{"compound": "Y₆Ge₂C", "space_group": "P2₁/c", "method": "DFT-r2SCAN", "intraband plasma frequency [eV]": 1.28, "√⟨v_F²⟩ [×10⁵ m/s]": 1.54, "ρ0λ product [×10⁻¹⁶ Ω m²]": 56.0, "minimum unscreened plasma frequency [eV]": 1.12, "largest principal plasma frequency [eV]": 1.38, "ρλ product along the best axis [×10⁻¹⁶ Ω m²]": 49.0}
{"compound": "ZrLiSe₂", "space_group": "P3̄m1", "method": "DFT-r2SCAN", "intraband plasma frequency [eV]": 4.02, "√⟨v_F²⟩ [×10⁵ m/s]": 5.62, "ρ0λ product [×10⁻¹⁶ Ω m²]": 17.7, "minimum unscreened plasma frequency [eV]": 1.70, "largest principal plasma frequency [eV]": 4.78, "ρλ product along the best axis [×10⁻¹⁶ Ω m²]": 12.6}
{"compound": "SrMg4Au2", "space_group": "P42/mnm", "method": "DFT-r2SCAN", "intraband plasma frequency [eV]": 4.71, "√⟨v_F²⟩ [×10⁵ m/s]": 7.19, "ρ0λ product [×10⁻¹⁶ Ω m²]": 16.9, "minimum unscreened plasma frequency [eV]": 4.25, "largest principal plasma frequency [eV]": 5.53, "ρλ product along the best axis [×10⁻¹⁶ Ω m²]": 13.2}
{"compound": "Sn₆Au₂AgPt", "space_group": "P2₁/c", "method": "DFT-r2SCAN", "intraband plasma frequency [eV]": 3.97, "√⟨v_F²⟩ [×10⁵ m/s]": 6.19, "ρ0λ product [×10⁻¹⁶ Ω m²]": 20.8, "minimum unscreened plasma frequency [eV]": 3.72, "largest principal plasma frequency [eV]": 4.38, "ρλ product along the best axis [×10⁻¹⁶ Ω m²]": 17.8}
{"compound": "Nb3Mo3AlSn", "space_group": "R3", "method": "DFT-r2SCAN", "intraband plasma frequency [eV]": 1.84, "√⟨v_F²⟩ [×10⁵ m/s]": 2.13, "ρ0λ product [×10⁻¹⁶ Ω m²]": 34.4, "minimum unscreened plasma frequency [eV]": 1.76, "largest principal plasma frequency [eV]": 2.00, "ρλ product along the best axis [×10⁻¹⁶ Ω m²]": 27.5}
{"compound": "Ni₉HfSc₂", "space_group": "P6₃/mmc", "method": "DFT-r2SCAN", "intraband plasma frequency [eV]": 2.93, "√⟨v_F²⟩ [×10⁵ m/s]": 2.27, "ρ0λ product [×10⁻¹⁶ Ω m²]": 14.2, "degree of spin polarization of the current [%]": -4}
{"compound": "AlRu₂Y₂", "space_group": "Cmce", "method": "DFT-r2SCAN", "intraband plasma frequency [eV]": 3.09, "√⟨v_F²⟩ [×10⁵ m/s]": 3.44, "ρ0λ product [×10⁻¹⁶ Ω m²]": 19.3, "minimum unscreened plasma frequency [eV]": 2.92, "largest principal plasma frequency [eV]": 3.29, "ρλ product along the best axis [×10⁻¹⁶ Ω m²]": 16.1}
{"compound": "Sr2Ni4SnSb3", "space_group": "P-4m2", "method": "DFT-r2SCAN", "intraband plasma frequency [eV]": 4.27, "√⟨v_F²⟩ [×10⁵ m/s]": 5.18, "ρ0λ product [×10⁻¹⁶ Ω m²]": 14.4, "minimum unscreened plasma frequency [eV]": 3.07, "largest principal plasma frequency [eV]": 4.75, "ρλ product along the best axis [×10⁻¹⁶ Ω m²]": 11.8}
{"compound": "MgAu2Al3", "space_group": "Pmc21", "method": "DFT-r2SCAN", "intraband plasma frequency [eV]": 5.67, "√⟨v_F²⟩ [×10⁵ m/s]": 9.43, "ρ0λ product [×10⁻¹⁶ Ω m²]": 15.6, "minimum unscreened plasma frequency [eV]": 2.99, "largest principal plasma frequency [eV]": 6.97, "ρλ product along the best axis [×10⁻¹⁶ Ω m²]": 10.5}
{"compound": "WCr3", "space_group": "Fm-3m", "method": "DFT-r2SCAN", "intraband plasma frequency [eV]": 3.24, "√⟨v_F²⟩ [×10⁵ m/s]": 5.10, "ρ0λ product [×10⁻¹⁶ Ω m²]": 25.4, "degree of spin polarization of the current [%]": 17}
{"compound": "RuTaTe₄", "space_group": "Pmn2₁", "method": "r2SCAN+rVV10", "intraband plasma frequency [eV]": 1.74, "√⟨v_F²⟩ [×10⁵ m/s]": 2.51, "ρ0λ product [×10⁻¹⁶ Ω m²]": 46.0, "minimum unscreened plasma frequency [eV]": 0.96, "largest principal plasma frequency [eV]": 2.66, "ρλ product along the best axis [×10⁻¹⁶ Ω m²]": 20.8}
{"compound": "Pd₈LaCaB₂", "space_group": "P6/mmm", "method": "DFT-r2SCAN", "intraband plasma frequency [eV]": 3.64, "√⟨v_F²⟩ [×10⁵ m/s]": 6.15, "ρ0λ product [×10⁻¹⁶ Ω m²]": 24.1, "minimum unscreened plasma frequency [eV]": 2.61, "largest principal plasma frequency [eV]": 5.10, "ρλ product along the best axis [×10⁻¹⁶ Ω m²]": 12.9}
{"compound": "Ni₆Y₁₂P", "space_group": "Im3̄", "method": "DFT-r2SCAN", "intraband plasma frequency [eV]": 1.56, "√⟨v_F²⟩ [×10⁵ m/s]": 1.41, "ρ0λ product [×10⁻¹⁶ Ω m²]": 31.0}
{"compound": "Rh₂NiV", "space_group": "R3̄m", "method": "DFT-r2SCAN", "intraband plasma frequency [eV]": 3.54, "√⟨v_F²⟩ [×10⁵ m/s]": 3.02, "ρ0λ product [×10⁻¹⁶ Ω m²]": 13.6, "minimum unscreened plasma frequency [eV]": 3.41, "largest principal plasma frequency [eV]": 3.60, "ρλ product along the best axis [×10⁻¹⁶ Ω m²]": 12.3}
{"compound": "GaScGe", "space_group": "Cmcm", "method": "DFT-r2SCAN", "intraband plasma frequency [eV]": 5.25, "√⟨v_F²⟩ [×10⁵ m/s]": 6.06, "ρ0λ product [×10⁻¹⁶ Ω m²]": 12.4, "minimum unscreened plasma frequency [eV]": 4.23, "largest principal plasma frequency [eV]": 6.78, "ρλ product along the best axis [×10⁻¹⁶ Ω m²]": 7.81}
{"compound": "SnRhYb", "space_group": "P6̄2m", "method": "DFT-r2SCAN", "intraband plasma frequency [eV]": 2.47, "√⟨v_F²⟩ [×10⁵ m/s]": 2.31, "ρ0λ product [×10⁻¹⁶ Ω m²]": 20.3, "minimum unscreened plasma frequency [eV]": 2.33, "largest principal plasma frequency [eV]": 2.73, "ρλ product along the best axis [×10⁻¹⁶ Ω m²]": 16.0}
{"compound": "CuHfSnS3", "space_group": "Pmma", "method": "r2SCAN+rVV10", "intraband plasma frequency [eV]": 3.03, "√⟨v_F²⟩ [×10⁵ m/s]": 5.97, "ρ0λ product [×10⁻¹⁶ Ω m²]": 37.7, "minimum unscreened plasma frequency [eV]": 1.02, "largest principal plasma frequency [eV]": 5.04, "ρλ product along the best axis [×10⁻¹⁶ Ω m²]": 15.0}
{"compound": "Au₃MgSc₂", "space_group": "P3̄m1", "method": "DFT-r2SCAN", "intraband plasma frequency [eV]": 4.67, "√⟨v_F²⟩ [×10⁵ m/s]": 5.59, "ρ0λ product [×10⁻¹⁶ Ω m²]": 13.4, "minimum unscreened plasma frequency [eV]": 4.35, "largest principal plasma frequency [eV]": 4.82, "ρλ product along the best axis [×10⁻¹⁶ Ω m²]": 12.7}
{"compound": "Al₂Cu₃Mg", "space_group": "P4/mmm", "method": "DFT-r2SCAN", "intraband plasma frequency [eV]": 6.84, "√⟨v_F²⟩ [×10⁵ m/s]": 10.2, "ρ0λ product [×10⁻¹⁶ Ω m²]": 11.4, "minimum unscreened plasma frequency [eV]": 6.57, "largest principal plasma frequency [eV]": 6.97, "ρλ product along the best axis [×10⁻¹⁶ Ω m²]": 10.9}
{"compound": "NiYC₂", "space_group": "Amm2", "method": "DFT-r2SCAN", "intraband plasma frequency [eV]": 3.22, "√⟨v_F²⟩ [×10⁵ m/s]": 4.25, "ρ0λ product [×10⁻¹⁶ Ω m²]": 20.9, "minimum unscreened plasma frequency [eV]": 1.90, "largest principal plasma frequency [eV]": 4.58, "ρλ product along the best axis [×10⁻¹⁶ Ω m²]": 10.3}
{"compound": "Sn₂Sc₂Y₂O", "space_group": "I4/mmm", "method": "DFT-r2SCAN", "intraband plasma frequency [eV]": 2.25, "√⟨v_F²⟩ [×10⁵ m/s]": 2.91, "ρ0λ product [×10⁻¹⁶ Ω m²]": 30.3, "minimum unscreened plasma frequency [eV]": 2.06, "largest principal plasma frequency [eV]": 2.34, "ρλ product along the best axis [×10⁻¹⁶ Ω m²]": 28.4}
{"compound": "MoGe", "space_group": "P2₁3", "method": "DFT-r2SCAN", "intraband plasma frequency [eV]": 3.65, "√⟨v_F²⟩ [×10⁵ m/s]": 3.43, "ρ0λ product [×10⁻¹⁶ Ω m²]": 13.0}
{"compound": "Y2Rh5InAl2", "space_group": "P4/mbm", "method": "DFT-r2SCAN", "intraband plasma frequency [eV]": 3.56, "√⟨v_F²⟩ [×10⁵ m/s]": 4.51, "ρ0λ product [×10⁻¹⁶ Ω m²]": 18.4, "minimum unscreened plasma frequency [eV]": 2.48, "largest principal plasma frequency [eV]": 5.07, "ρλ product along the best axis [×10⁻¹⁶ Ω m²]": 9.79}
{"compound": "In₅Au₄Sr₂", "space_group": "Immm", "method": "DFT-r2SCAN", "intraband plasma frequency [eV]": 4.72, "√⟨v_F²⟩ [×10⁵ m/s]": 7.53, "ρ0λ product [×10⁻¹⁶ Ω m²]": 17.6, "minimum unscreened plasma frequency [eV]": 4.53, "largest principal plasma frequency [eV]": 4.96, "ρλ product along the best axis [×10⁻¹⁶ Ω m²]": 17.1}